Calculated properties

When GaAl3P3N (space group Pmm2) is calculated with r²SCAN, the unit cell volume is 138.9 Å³ and the number of atoms in the cell is 8.

When HfTa2MoC3 (space group R3m) is calculated with GGA-PBEsol, the volume of the conventional unit cell (hexagonal axes) is 255.1 Å³, the number of formula units Z is 3 and the volume per atom is 12.15 Å³.

We ran r2SCAN+U on KCrV2O7 (space group P2/c) and found that its unit cell volume is 264.0 Å³ and its number of formula units Z is 2.

When NaLuPo2 (space group R-3m) is calculated with GGA-PBEsol, the conventional cell volume (hexagonal axes) is 384.9 Å³ and the number of atoms in the cell is 12.

When γ-InSe is calculated with rVV10, the unit-cell volume (hexagonal axes) is 367.8 Å³, the number of formula units Z is 6 and the volume per atom is 30.65 Å³.

When AlIn2Ga9N12 (space group Cm) is calculated with GFN1-xTB (tight binding), the conventional cell volume (48 atoms) is 649.0 Å³.

When Co2Ni (space group I4_1/amd) is calculated with EAM (force field), the volume of the conventional unit cell (24 atoms) is 265.7 Å³ and the volume per atom is 11.07 Å³.

When V3CrSi3 (space group C2/m) is calculated with GGA-PBE, the unit-cell volume is 373.5 Å³ and the number of atoms in the cell is 28.

We ran r2SCAN+U on Co2GeO4 (space group Imma) and found that its volume of the conventional unit cell is 281.7 Å³ and its number of atoms in the cell is 28.

When Ca3Pd2 (space group R-3) is calculated with r²SCAN, the unit cell volume (hexagonal axes) is 1161 Å³, the number of atoms in the cell is 45 and the volume per atom is 25.80 Å³.

When Ti2CuAl (space group Pmmm) is calculated with GGA-PBEsol, the cell volume V is 58.85 Å³ and the number of formula units Z is 1.

When Au2In3 (space group P6_3/mmc) is calculated with GGA-PBEsol, the unit cell volume is 227.8 Å³ and the number of atoms in the cell is 10.

We ran r²SCAN on AgGaS2 (space group P-4m2) and found that its volume of the unit cell is 85.64 Å³ and its number of atoms in the cell is 4.

We ran PET-OMat-S+D3(BJ) (machine-learned potential) on wurtzite ZnTe (space group P6_3mc) and found that its cell volume is 112.9 Å³, its number of atoms in the cell is 4 and its volume per atom is 28.22 Å³.

We ran GGA-PBEsol on BaCu2Si (space group Pmmn) and found that its unit cell volume (Z = 2) is 163.5 Å³.

When KBaScPoO6 (space group P4/nmm) is calculated with r²SCAN, the unit cell volume is 285.0 Å³, the number of formula units Z is 2 and the volume per atom is 14.25 Å³.

When TlCa2AsTe4 (space group Cm) is calculated with r²SCAN, the unit cell volume (16 atoms) is 515.8 Å³.

When Pd5AuBi (space group P4/mmm) is calculated with r²SCAN, the unit cell volume (7 atoms) is 124.1 Å³ and the volume per atom is 17.74 Å³.

We ran GGA-PBEsol on Mg2Pd (space group I4/mmm) and found that its conventional cell volume (6 atoms) is 105.3 Å³.

When MnGaSi (space group P4/nmm) is calculated with PET-OMat-S (machine-learned potential), the unit cell volume (6 atoms) is 74.65 Å³.

We ran HSE06 on LaCuS2 (space group Pnma) and found that its conventional cell volume (Z = 4) is 378.0 Å³.

We ran GGA-PBEsol on GaAl2As3 (space group Imm2) and found that its unit-cell volume is 274.2 Å³ and its number of formula units Z is 2.

We ran PET-MAD-S 1.6 (machine-learned potential) on ZrGeSi (space group Fdd2) and found that its unit-cell volume is 419.9 Å³, its number of formula units Z is 8 and its volume per atom is 17.50 Å³.

We ran GGA-PBE on rammelsbergite (NiAs2) and found that its conventional cell volume (Z = 2) is 100.1 Å³.

We ran r2SCAN+rVV10 on CuMgAlTe3 (space group P2_1/c) and found that its cell volume (Z = 8) is 1283 Å³.

When Cs5Sr2Bi3 (space group I4/mmm) is calculated with PET-OMat-S+D3(BJ) (machine-learned potential), the unit cell volume is 1005 Å³, the number of formula units Z is 2 and the volume per atom is 50.26 Å³.

When Mg2Ir2B (space group Immm) is calculated with r²SCAN, the unit cell volume (Z = 2) is 144.5 Å³.

We ran r2SCAN+rVV10 on CsYTe2 (space group P63/mmc) and found that its cell volume is 310.2 Å³, its number of atoms in the cell is 8 and its volume per atom is 38.78 Å³.

When Nb8Zr (space group C2/m) is calculated with r²SCAN, the volume of the conventional unit cell (Z = 2) is 333.2 Å³ and the volume per atom is 18.51 Å³.

When BeCd3TeS3 (space group R3m) is calculated with HSE12, the volume of the unit cell (hexagonal axes, Z = 3) is 581.6 Å³.

We ran GGA-PBEsol on CaGa2S4 (space group Cccm) and found that its unit-cell volume (28 atoms) is 597.6 Å³.

When In4Sb3Bi (space group Pmm2) is calculated with MACE-MPA-0 (machine-learned potential), the unit cell volume is 295.0 Å³ and the number of formula units Z is 1.